Simulation summary

trigonal CuNiRu (P3m1, no. 156), iridium incorporated on the ruthenium sublattice, 1 out of 9 by PBEsol -> substitution energy -0.39 eV
tetragonal ordered AgCl$_{0.75}$Br$_{0.25}$ (I$\bar{4}$2m, no. 121), sulfur incorporated on the chlorine sublattice (site 2 of 2), 1 out of 12 by r2SCAN -> substitution energy 1.60 eV